Computed values

r2SCAN run on rhombohedral Ba4HfIr3O12 (R-3m) finished: electronic DOS at the Fermi energy = 0.32 per eV per atom